Simulation summary

r2SCAN+rVV10 with HSE06 band edges predicts that TeO2(110) grown on CaI2(0001) has a valence offset (film less substrate) of -0.20 eV and a conduction offset (film less substrate) of -0.35 eV.
r2SCAN+rVV10 with HSE06 band edges gives 6H SiC(0001)B grown on RuAs2(010) a valence offset (film less substrate) of -0.66 eV and a conduction offset (film less substrate) of 1.25 eV.
r2SCAN+rVV10 with HSE06 band edges gives F-43m SiC(111)B on R-3m Ca2Pt3O8(0001) a valence offset (film less substrate) of 1.54 eV and a conduction offset (film less substrate) of 0.80 eV.
r2SCAN+rVV10 with HSE06 band edges gives P-3m1 SnS2(0001) on Fm-3m ZrO2(111) a valence offset (film less substrate) of 0.179 eV and a conduction offset (film less substrate) of -2.53 eV.
r2SCAN+rVV10 with HSE06 band edges predicts that InGaP2(112) [zincblende (110)] grown on WS2(0001) has a valence offset (film less substrate) of -0.02 eV and a conduction offset (film less substrate) of 0.26 eV.
r2SCAN+rVV10 with HSE06 band edges gives GeS(100) grown on CaTiSiO5(100) a valence offset (film less substrate) of 3.58 eV and a conduction offset (film less substrate) of 0.53 eV.
r2SCAN+rVV10 with HSE06 band edges predicts that rhombohedral BaTiO3(11-20) grown on CoCr2O4(110) has a valence offset (film less substrate) of -1.35 eV and a conduction offset (film less substrate) of -1.54 eV.
r2SCAN+rVV10 with HSE06 band edges predicts that AlGaN2(010) [wurtzite (10-10)] grown on 6H SiC(10-10) has a valence offset (film less substrate) of -1.28 eV and a conduction offset (film less substrate) of 0.193 eV.